We ran r²SCAN on NaS2Sc in No. 166 (temperature: 300) and found that its r2SCAN Boltzmann-transport lattice thermal conductivity κ_l along the best-conducting direction at 300 K is 8.06 W/mK, its lattice contribution to the thermal conductivity at 300 K (directional average, single isotope per element, r2SCAN + BTE) is 6.50 W/mK, its r2SCAN BTE 4ph share of heat-carrying phonon scattering at T = 300 K is 15 % and its mean free path above which phonons carry half of the heat at 300 K (Boltzmann transport, r²SCAN) is 13.5 nm.
When Ca2HgF6 in P-3m1 (temperature: 300) is calculated with r2SCAN+rVV10, the r2SCAN Boltzmann-transport lattice thermal conductivity κ_l along the best-conducting direction at 300 K is 3.85 W/mK, the lowest principal lattice thermal conductivity at 300 K from the phonon Boltzmann equation with r2SCAN force constants is 2.94 W/mK, the κ_L,max/κ_L,min at 300 K (r2SCAN, BTE) is 1.31, the lattice contribution to the thermal conductivity at 300 K (directional average, single isotope per element, r2SCAN + BTE) is 3.55 W/mK, the mean phonon Γ/ω (r2SCAN+vdW, 300 K) is 4.9 % and the wave-like tunneling fraction of the lattice thermal conductivity at 300 K from r2SCAN with van der Waals corrections is 21 %.
We ran r²SCAN on LiAlF4 in C2/c (temperature: 300) and found that its r2SCAN Boltzmann-transport lattice thermal conductivity κ_l along the best-conducting direction at 300 K is 9.10 W/mK, its minimum over directions of the r2SCAN lattice thermal conductivity (LTC) at 300 K is 3.62 W/mK, its lattice thermal conductivity anisotropy κ_max/κ_min at 300 K (r2SCAN) is 2.5, its lattice contribution to the thermal conductivity at 300 K (directional average, single isotope per element, r2SCAN + BTE) is 6.37 W/mK, its average frequency-normalised phonon broadening at 300 K at the r2SCAN level is 2.3 % and its fraction of the phonon thermal conductivity carried by interband tunneling at 300 K (r2SCAN BTE) is 10 %.
When delafossite AgScO2 in R-3m (temperature: 300, grain: 20) is calculated with r²SCAN, the r2SCAN Boltzmann-transport lattice thermal conductivity κ_l along the best-conducting direction at 300 K is 28.85 W/mK, the lattice contribution to the thermal conductivity at 300 K (directional average, single isotope per element, r2SCAN + BTE) is 24.03 W/mK, the r2SCAN BTE 4ph share of heat-carrying phonon scattering at T = 300 K is 15 % and the mean free path above which phonons carry half of the heat at 300 K (Boltzmann transport, r²SCAN) is 47.8 nm.
We ran r²SCAN on Na2S9Sc2Zn5 in No. 156 (temperature: 300) and found that its r2SCAN Boltzmann-transport lattice thermal conductivity κ_l along the best-conducting direction at 300 K is 7.34 W/mK, its minimum over directions of the r2SCAN lattice thermal conductivity (LTC) at 300 K is 1.94 W/mK, its lattice thermal conductivity anisotropy κ_max/κ_min at 300 K (r2SCAN) is 3.8, its lattice contribution to the thermal conductivity at 300 K (directional average, single isotope per element, r2SCAN + BTE) is 5.71 W/mK, its average frequency-normalised phonon broadening at 300 K at the r2SCAN level is 1.6 % and its fraction of the phonon thermal conductivity carried by interband tunneling at 300 K (r2SCAN BTE) is 4 %.
When BBe2CuS4 in No. 121 (temperature: 300) is calculated with r²SCAN, the r2SCAN Boltzmann-transport lattice thermal conductivity κ_l along the best-conducting direction at 300 K is 22.72 W/mK, the lattice contribution to the thermal conductivity at 300 K (directional average, single isotope per element, r2SCAN + BTE) is 22.29 W/mK, the r2SCAN BTE 4ph share of heat-carrying phonon scattering at T = 300 K is 6 % and the mean free path above which phonons carry half of the heat at 300 K (Boltzmann transport, r²SCAN) is 187.0 nm.